Calculations on tetragonal Cs2K2Ti3F13 (P4/mmm, No. 123) with r²SCAN+U yield a formation enthalpy of -3.42 eV/atom.